{"formula": "MgNi2", "sg": "Pnma, #62", "xc": "PBEsol+DMFT", "electronic heat capacity coefficient [mJ/(mol K²)]": 10.323}
{"formula": "NiCuTe", "sg": "F-43m, #216", "xc": "PBEsol+DMFT", "electronic heat capacity coefficient [mJ/(mol K²)]": 4.398}